Computed values

- CaMgTi₂O₆ (space group #146), Ga_Mg defect, substituted fraction x = 1/4: DFT (r2SCAN) length of lattice vector a 5.187 Å, c-axis lattice parameter 14.21 Å, average nearest-neighbor distance at the 6-coordinate dopant site 2.045 Å, change in average atomic volume -0.323 %
- ZnCr2O7 (space group P21): DFT (r2SCAN) (remark: signs depend on the cell's orientation) piezoelectric constant d34 -7.3 pC/N, piezoelectric constant d36 6.7 pC/N
- monoclinic NbSe₃(101̄)/orthorhombic CuSbS₂(001): r2SCAN+rVV10 shortest interfacial contact distance 2.50 Å, interfacial dipole energy -0.29 eV
- Mg₃Sc₂UN₆ (space group #12): DFT (r2SCAN) U–N nearest-neighbor distance 2.17 Å, Sc–N nearest-neighbor distance 2.23 Å, Mg–N nearest-neighbor distance 2.27 Å
- Tb3CuSnS7 (space group P6_3, No. 173), terbium-on-copper antisite defect, in the growth that favours it most: r2SCAN with HSE06 band edges energy of formation for net charge +2 with the electron chemical potential at the VBM -0.36 eV, energy of formation for net charge 0 with the electron chemical potential at the VBM 3.50 eV
- CaTiIr₂Ga (space group #119): DFT (r2SCAN) average volume of calcium atoms by Bader partitioning 13.2 Å3, average volume of titanium atoms by Bader partitioning 10.6 Å3, average volume of iridium atoms by Bader partitioning 27.2 Å3, average volume of gallium atoms by Bader partitioning 14.7 Å3
- CaIr₅Zn₇ (space group #44): DFT (r2SCAN) bulk modulus B_0 150 GPa
- CrSbO₄ (chromium antimonate) (space group #65): r2SCAN+U volume 11 Å³/atom